{"formula": "B5N2P2Sb", "sg": "R3m", "xc": "SevenNet-0 (machine-learned potential)", "remark": "doubtful: it relaxed to a cell whose proportions differ from the given one's by over 8%", "volume of the unit cell (hexagonal axes) [Å³]": 308.1, "number of atoms in the cell": 30, "volume per atom [Å³]": 10.27}